BiFeO3 in No. 161 by WC (remark: not the ground state) => total spin moment 3.13 μB/formula unit
Mn10O9 in No. 81 by r2SCAN => net moment per formula unit 0.00 μB
Zn2(NH2)F3 in No. 59 by HSE06 => net moment 0.00 μB/formula unit
BaNb3O8 in Amm2 by r2SCAN (remark: the magnetic order is undecided) => net magnetisation 0.56 μB per formula unit
BiCuSe2 in No. 62 by r2SCAN+rVV10 => magnetic moment 0.00 μB per formula unit
GeB2Te in No. 122 by r2SCAN => total magnetic moment 0.00 μB per formula unit
Fe2Ge3 in No. 116 by PBEsol => total spin moment 0.00 μB/formula unit
MnO in No. 1 by r2SCAN+U => magnetic moment 0.6 μB per formula unit
Rb2MnBr4 in No. 139 by r2SCAN => total magnetic moment 0.00 μB per formula unit
MgCoSi in No. 62 by r2SCAN => net magnetic moment per f.u. 0.00 μB
FeCoSi in No. 156 by WC => net magnetic moment 2.81 μB/formula unit
Rb3Mn2OsH9 in R-3m by r2SCAN+rVV10 => magnetic moment 0.00 μB per formula unit
Ti2Pd5Cu in No. 139 by r2SCAN => net magnetisation 0.00 μB per formula unit
CsB3Br3 in No. 225 by PBE => net magnetic moment 0.00 μB per formula unit
Ru3Ni3P4 in Pmm2 by PBE => total magnetic moment 0.07 μB/formula unit
Th3SnN in No. 221 by r2SCAN => magnetic moment per formula unit 0.00 μB
NaSrCu2Sb2 in No. 164 by r2SCAN+rVV10 => magnetic moment per formula unit 0.00 μB
RuCoNi in No. 11 by PBE (remark: another spin order may be lower) => total magnetic moment per formula unit 1.45 μB
ReFe4Co4Ni in No. 99 by OFR2 (remark: another spin order may be lower) => net moment per formula unit 18.10 μB
YZr4O9 in P1 by r2SCAN (remark: the magnetic order is undecided) => magnetic moment 1.00 μB per formula unit
talc (Mg3Si4O10(OH)2) in No. 2 by r2SCAN+rVV10 => magnetic moment per formula unit 0.00 μB
MnSnTe4 in No. 10 by r2SCAN+rVV10 => net magnetic moment 3.02 μB per formula unit
Mo4Rh3B4 in Fmmm by PBE => net magnetic moment 0.00 μB/formula unit
Ag24Sb7SiS32 in No. 8 by r2SCANh => total spin moment per formula unit 0.00 μB
TeO2 in No. 33 by r2SCAN+rVV10 => net magnetisation 0.00 μB per formula unit
Ba2CoAuN in P4/mmm by r2SCAN => total spin moment per formula unit 0.00 μB
LuRhGe in No. 62 by r2SCAN => net magnetisation 0.00 μB per formula unit
Cr8Ag5O16 in No. 2 by r2SCAN (remark: another spin order may be lower) => magnetic moment 21.00 μB per formula unit
Cs2IrF6 in No. 164 by BLYP (remark: other calculations of this phase find no net moment) => net moment per formula unit 1.00 μB
BaCa2F6 in No. 139 by r2SCAN => magnetic moment per formula unit 0.00 μB
HfZr2TiReOs3 in No. 99 by PBEsol => net moment per formula unit 0.00 μB
Tl6SCl4 in P4/mnc by r2SCAN+rVV10 => net magnetic moment per f.u. 0.00 μB